Computed values

DFT (PBEsol) predicts that NiTiSi2 in P4/mmm has a lattice parameter a of 3.773 Å and a lattice parameter c of 3.494 Å. DFT (r2SCAN) predicts that Rh2Sr in Fd-3m has a lattice parameter a of 7.690 Å, a ρ of 8.571 g/cm3 and an avg. NN distance r_NN of 2.875 Å. In the lab, it shows a = 7.695 Å (MgCu2 type, sintered under argon) and a density of 8.605 g/cm³ (Cu2Mg type (C15)).